Calculations on Hf3Fe [Pnma] with MACE-MPA-0 (machine-learned potential) yield a cell volume V of 311.4 Å³ and a number of atoms in the cell of 16.

Calculations on K5AgSe3 [P-62m] with PET-OMat-S (machine-learned potential) yield a cell volume V of 340.1 Å³ and a number of formula units Z of 1.

Calculations on cubic tripotassium antimonide with MACE-MPA-0 (machine-learned potential) yield a cell volume V (Z = 4) of 599.4 Å³.

With PET-OMAD-S (machine-learned potential), we obtain for BiSbIn6S12 [Pm] a cell volume V (20 atoms) of 456.4 Å³.

With r2SCAN meta-GGA, we obtain for PtNi₃Si₂ [P4mm, No. 99] a cell volume V (6 atoms) of 72.05 Å³.

With Stillinger-Weber (force field), we obtain for ordered CdSe₀.₂₅Te₀.₇₅ [Cm, No. 8] a cell volume V of 517.3 Å³ and a number of atoms in the cell of 16.

Calculations on LuInSe₂ [Amm2, No. 38] with HSE06 hybrid DFT yield a cell volume V (8 atoms) of 189.2 Å³.

Calculations on YPt2Zn [I4/mmm] with DFT (PBEsol) yield a cell volume V (8 atoms) of 136.0 Å³ and a volume per atom of 17.01 Å³.

Calculations on ordered Zr₀.₅Hf₀.₅Si₂ [F222, No. 22] with DFT (PBE) yield a cell volume V (24 atoms) of 395.0 Å³.

With DFT (PBEsol), we obtain for TiAgZnAl [F4̄3m, No. 216] a cell volume V (Z = 4) of 247.5 Å³.

Calculations on TaRu₈ [I4/mmm, No. 139] with DFT (PBEsol) yield a cell volume V of 249.2 Å³ and a number of formula units Z of 2.

With PET-OMat-S (machine-learned potential), we obtain for BeHg₃S₄ [P4̄3m, No. 215] a cell volume V of 185.1 Å³, a number of formula units Z of 1 and a volume per atom of 23.14 Å³.

With optB88-vdW, we obtain for platinum [Fm3̄m, No. 225] a cell volume V (4 atoms) of 63.04 Å³.

With DFT-LDA, we obtain for In₅AlAs₆ [P31m, No. 157] a cell volume V (12 atoms) of 319.6 Å³.

Calculations on La₃PtSe₂ [Immm, No. 71] with r²SCAN+rVV10 yield a cell volume V (Z = 2) of 340.7 Å³ and a volume per atom of 28.39 Å³.

With HSE06 hybrid DFT, we obtain for dihafnium silicide [I4/mcm, No. 140] a cell volume V (Z = 4) of 224.1 Å³ and a volume per atom of 18.68 Å³.

Calculations on BaSrGe₃ [Cmcm, No. 63] with DFT (PBEsol) yield a cell volume V (20 atoms) of 549.6 Å³.

Calculations on W7Ni [Im-3m] with r2SCAN meta-GGA yield a cell volume V (Z = 2) of 246.6 Å³.

With DFT-LDA, we obtain for MnGa [Cmcm, No. 63] a cell volume V (Z = 4) of 102.4 Å³ and a volume per atom of 12.80 Å³.

Calculations on SnZnO2 [P4mm] with r²SCAN+D3(BJ) yield a cell volume V of 199.1 Å³ and a number of atoms in the cell of 12.

Calculations on BaAl2 [P4/nmm] with r2SCAN meta-GGA yield a cell volume V of 175.8 Å³, a number of atoms in the cell of 6 and a volume per atom of 29.30 Å³.

Calculations on PdNiSi [P3m1, No. 156] with DFT (PBEsol) yield a cell volume V of 75.73 Å³, a number of atoms in the cell of 6 and a volume per atom of 12.62 Å³.

Calculations on Y3Ni4As4 [Immm] with r2SCAN meta-GGA yield a cell volume V of 362.6 Å³ and a number of atoms in the cell of 22.

Calculations on MgCo₂O₃ [Immm, No. 71] with PBE+U yield a cell volume V of 114.1 Å³, a number of atoms in the cell of 12 and a volume per atom of 9.510 Å³.

Calculations on InGaAl2P4 [P-42m] with DFT (PBEsol) yield a cell volume V of 171.7 Å³ and a number of formula units Z of 1.

With MACE-MPA-0 (machine-learned potential), we obtain for Ca₄PBiO [I4mm, No. 107] a cell volume V (Z = 2) of 350.8 Å³ and a volume per atom of 25.05 Å³.

With MACE-MPA-0 (machine-learned potential), we obtain for PtNi₃ [Cmmm, No. 65] a cell volume V (Z = 2) of 98.45 Å³ and a volume per atom of 12.31 Å³.

With HSE06 hybrid DFT, we obtain for potassium hexafluorobismuthate(V) [P312, No. 149] a cell volume V (8 atoms) of 169.1 Å³ and a volume per atom of 21.14 Å³.

With CHGNet 0.3.0 (machine-learned potential), we obtain for CsCl-type YZn a cell volume V of 46.17 Å³ and a number of formula units Z of 1.

With r2SCAN meta-GGA, we obtain for ScAlSi [P6̄2m, No. 189] a cell volume V of 153.5 Å³ and a number of formula units Z of 3.

Calculations on La₃Pt₂N₃P₂ [I4/mmm, No. 139] with DFT (PBEsol) yield a cell volume V (20 atoms) of 334.4 Å³ and a volume per atom of 16.72 Å³.

With DFT (PBEsol), we obtain for A15 Zr₃Au [Pm3̄n, No. 223] a cell volume V of 161.7 Å³ and a number of atoms in the cell of 8.